First-principles data

C₄IrN₄Y (I4/m)
functional: DFT-r2SCAN
volume of the unit cell: 341.4 Å³
number of formula units Z: 2
volume per atom: 17.07 Å³

Bi₂GeSnTe₅ (R3m)
functional: rev-vdW-DF2
volume of the unit cell (hexagonal axes): 893.2 Å³
number of atoms in the cell: 27

MoP (I41md)
functional: DFT-PBEsol
volume of the conventional unit cell: 113.3 Å³
number of atoms in the cell: 8
volume per atom: 14.17 Å³

CuGa₄Zn₅ (R3̄m)
functional: SevenNet-l3i5 (machine-learned potential)
remark: doubtful: it relaxed to a cell whose proportions differ from the given one's by over 8%
volume of the unit cell (hexagonal axes): 493.6 Å³
number of atoms in the cell: 30
volume per atom: 16.45 Å³

alpha-gallium sesquioxide
functional: GFN1-xTB (tight binding)
unit-cell volume (hexagonal axes): 312.7 Å³
number of formula units Z: 6

TiFeS2 (P-3m1)
functional: DFT-PBE
volume of the unit cell: 58.10 Å³
number of formula units Z: 1

PdNi2Ga (P4/mmm)
functional: HSEsol
unit cell volume: 49.73 Å³
number of formula units Z: 1

Ba2Se3S (Pc)
functional: DFT-r2SCAN
cell volume V: 393.4 Å³
number of atoms in the cell: 12

Tl2GeI4 (P21212)
functional: r²SCAN+rVV10
volume of the conventional unit cell (14 atoms): 551.0 Å³

Cu₃O₁₂SrTc₄ (Im3̄)
functional: r²SCAN+U
unit cell volume: 426.8 Å³
number of formula units Z: 2
volume per atom: 10.67 Å³

Cs₂HgO₁₂P₄ (I4̄)
functional: r²SCAN+rVV10
unit-cell volume: 598.5 Å³
number of formula units Z: 2

As₁₀Co₅Ni₅Sc₅TiZr₄ (R3m)
functional: DFT-r2SCAN
unit-cell volume (hexagonal axes, 90 atoms): 1444 Å³

Se₆SiW₆Zn (P6̄)
functional: GFN1-xTB (tight binding)
volume of the unit cell: 278.8 Å³
number of atoms in the cell: 14

Cr₈F₄₈Ti₇Zr (I4/mmm)
functional: r²SCAN+U
cell volume: 2016 Å³
number of formula units Z: 2

CSn₇ (Cm)
functional: DFT-r2SCAN
unit cell volume: 474.9 Å³
number of atoms in the cell: 16

V2TaMoSi4 (Pmm2)
functional: DFT-r2SCAN
conventional cell volume: 112.8 Å³
number of formula units Z: 1

CS₁₄ (R3̄m)
functional: PBEsol+D3(BJ)
unit-cell volume (hexagonal axes, Z = 3): 1002 Å³

Bi₂MgTiZr₂ (Immm)
functional: DFT-PBE
cell volume (12 atoms): 276.6 Å³

AuS₂ScSeSn (Cmcm)
functional: DFT-r2SCAN
unit-cell volume (Z = 4): 559.7 Å³
volume per atom: 23.32 Å³

AlGaInSb₃ (Imm2)
functional: DFT-PBEsol
volume of the unit cell: 369.2 Å³
number of formula units Z: 2

GaNb3O9 (Pmc21)
functional: DFT-r2SCAN
volume of the conventional unit cell: 314.1 Å³
number of formula units Z: 2

AlAs₄BGa₂ (R3m)
functional: PET-OMAD-S (machine-learned potential)
unit-cell volume (hexagonal axes, 24 atoms): 489.8 Å³
volume per atom: 20.41 Å³

Ba₄S₅Se₃Si₂ (P1)
functional: DFT-r2SCAN
cell volume: 399.8 Å³
number of formula units Z: 1
volume per atom: 28.55 Å³

C₂Ga₁₃ (R3̄m)
functional: optB88-vdW
cell volume (hexagonal axes, 45 atoms): 922.3 Å³
volume per atom: 20.50 Å³